Calculated properties

Compound  Space group  System  Method  Result
orthorhombic LiAuSe  Cmcm, #63  -  DFT-HSE06  mean atomic volume 25.1 Å^3/atom
TbFeO3  Pnma  at 300 K  r²SCAN+U  κ$_{lat}$ 5.7 W/m·K; κ$_L$ (isotopically pure) 5.8 W/m·K; lattice thermal conductivity κ$_L$ for 100 nm grains 3.7 W/m·K; lattice heat diffusivity 2.0 mm²/s; isochoric heat capacity per unit volume 2.91 MJ/(m³ K); specific-heat-weighted anharmonic phonon linewidth in percent of frequency 2.4